compound, space group, case, theory, result
Cd2AsCl2, P21/c, "interstitial H, in the growth that favours it most", r²SCAN+rVV10 with HSE06 band edges, "defect formation energy ΔHD,q (q = +1, EF = EV) 0.86 eV; defect formation energy ΔHD,q (q = -1, EF = EV) 2.45 eV"
Mg2SnSiP4, I-4, "C on P's site, in the growth that favours it most", r²SCAN with HSE06 band edges, "defect formation energy ΔHD,q (q = +1, EF = EV) 3.71 eV; defect formation energy ΔHD,q (q = 0, EF = EV) 3.18 eV; defect formation energy ΔHD,q (q = -1, EF = EV) 3.67 eV"
ordered AgBSe₀.₅S₁.₅, "C2, No. 5", "missing silver atom, growth conditions giving the lowest defect formation energy", r²SCAN with HSE06 band edges, "defect formation energy ΔHD,q (q = 0, EF = EV) 0.64 eV; defect formation energy ΔHD,q (q = -1, EF = EV) 0.82 eV"
KH4F5, I41/a, "F vacancy, site 4b at 0 0.25 0.62, in the growth that favours it most", r²SCAN with HSE06 band edges, "defect formation energy ΔHD,q (q = +1, EF = EV) -4.17 eV; defect formation energy ΔHD,q (q = -1, EF = EV) 9.61 eV"